TiIrZn2 (F-43m) | PBEsol+DMFT | γ: 8.024 mJ/(mol K²)
Y4SeS5 (C2/m) | r2SCAN, harmonic, at constant volume | r²SCAN-calculated harmonic lattice heat capacity C_v at 298 K: 231 J/(mol K)
Cu3Sn in which zinc replaces 12 of 30 copper atoms | r²SCAN (remark: it fails the test of stability) | volume change relative to the constituent elements: -2.74 % | formation energy relative to the pure elements: 0.0349 eV/atom | formation energy relative to competing phases: 0.12 eV/atom
Ca2CuGe6 (Amm2) | r²SCAN | distance to the convex hull: 113 meV atom⁻¹ | energy of cohesion: 3.76 eV per atom | electronic density of states at the Fermi level N(E_F): 0.33 per eV per atom | unenhanced Sommerfeld coefficient γ: 7.02 mJ/(mol K²) | ρ_calc: 5.25 g cm⁻³
Sr4AgAuN (Cmcm) | r²SCAN | distance to the convex hull: 79 meV atom⁻¹ | energy of cohesion: 3.14 eV per atom | electronic density of states at the Fermi level N(E_F): 0.44 per eV per atom | unenhanced Sommerfeld coefficient γ: 7.35 mJ/(mol K²) | ρ_calc: 5.28 g cm⁻³ | heat of formation with spin-orbit effects included: -0.530 eV per atom
La2Cr2C3 (C2/m) | r²SCAN | distance to the convex hull: 42 meV atom⁻¹ | energy of cohesion: 5.57 eV per atom | electronic density of states at the Fermi level N(E_F): 0.42 per eV per atom | unenhanced Sommerfeld coefficient γ: 6.93 mJ/(mol K²) | ρ_calc: 6.64 g cm⁻³
Sc3Co2In3 (Immm) | r²SCAN | distance to the convex hull: 49 meV atom⁻¹ | energy of cohesion: 3.97 eV per atom | electronic density of states at the Fermi level N(E_F): 0.58 per eV per atom | unenhanced Sommerfeld coefficient γ: 10.96 mJ/(mol K²) | ρ_calc: 6.52 g cm⁻³
Bi4As2S3 (P-3m1) | PET-MAD, harmonic, at constant volume, on a structure that the potential relaxed and DFT didn't | harmonic heat capacity at 298 K by a learned potential: 216.0 J/(mol K)
amorphous Ge50Sb20S30 | r2SCAN+rVV10 (remark: a learned potential made the glass) | vibrational contribution to the entropy at 300 K: 4.33 k_B per atom | zero-point energy (ZPE): 31.7 meV atom⁻¹
Sc6C2OS3 (C2/m) | r²SCAN | distance to the convex hull: 27 meV atom⁻¹ | energy of cohesion: 6.20 eV per atom | electronic density of states at the Fermi level N(E_F): 0.30 per eV per atom | unenhanced Sommerfeld coefficient γ: 8.6 mJ/(mol K²) | ρ_calc: 3.79 g cm⁻³
Ti2FeB2 (Cmmm) | r²SCAN | distance to the convex hull: 34 meV atom⁻¹ | energy of cohesion: 6.01 eV per atom | electronic density of states at the Fermi level N(E_F): 0.43 per eV per atom | unenhanced Sommerfeld coefficient γ: 5.05 mJ/(mol K²) | ρ_calc: 5.51 g cm⁻³
Mg2CoIn3 (P6_3/mmc) | r²SCAN | distance to the convex hull: 198 meV atom⁻¹ | energy of cohesion: 2.46 eV per atom | electronic density of states at the Fermi level N(E_F): 0.40 per eV per atom | unenhanced Sommerfeld coefficient γ: 5.64 mJ/(mol K²) | ρ_calc: 6.01 g cm⁻³
FeIr8 (I4/mmm) | PBEsol+DMFT | γ: 27.594 mJ/(mol K²)
Hf2ZrNbN (P4/mmm) | r²SCAN | distance to the convex hull: 72 meV atom⁻¹ | energy of cohesion: 6.69 eV per atom | electronic density of states at the Fermi level N(E_F): 0.54 per eV per atom | unenhanced Sommerfeld coefficient γ: 6.35 mJ/(mol K²) | ρ_calc: 10.37 g cm⁻³ | heat of formation with spin-orbit effects included: -0.770 eV per atom
ZrPd2Cu (Pmmn) | r²SCAN | distance to the convex hull: 24 meV atom⁻¹ | energy of cohesion: 5.06 eV per atom | electronic density of states at the Fermi level N(E_F): 0.37 per eV per atom | unenhanced Sommerfeld coefficient γ: 3.52 mJ/(mol K²) | ρ_calc: 9.82 g cm⁻³
MnCrIr6 (P-6m2) | PBEsol+DMFT | γ: 38.920 mJ/(mol K²)